Calculated properties

SiN in Pnnm | PET-OMAD-S (machine-learned potential) | conventional cell volume 100.4 Å³ | number of atoms in the cell 8
Sn₂SrAs₂ in R3̄m, no. 166 | DFT-r2SCAN | conventional cell volume (hexagonal axes) 420.9 Å³ | number of atoms in the cell 15
Nb₂SrBaO₆ in Fm3̄m, no. 225 | HISS | conventional cell volume 527.5 Å³ | number of formula units Z 4 | volume per atom 13.19 Å³
AgGaTe2 in P-4m2 | optB86b-vdW | conventional cell volume (Z = 1) 123.1 Å³ | volume per atom 30.77 Å³
RbO₄Br in Pnma, no. 62 | DFT-PBEsol | conventional cell volume 439.3 Å³ | number of atoms in the cell 24
Ag5ZnSn in P4/mmm | DFT-r2SCAN | conventional cell volume 130.3 Å³ | number of formula units Z 1
Nb₂Zr₃HfC₃N₃ in Pm, no. 6 | PET-OMat-S (machine-learned potential) | conventional cell volume (12 atoms) 144.1 Å³ | volume per atom 12.01 Å³
RhPd8 in I4/mmm | MACE-MPA-0 (machine-learned potential) | conventional cell volume (18 atoms) 275.9 Å³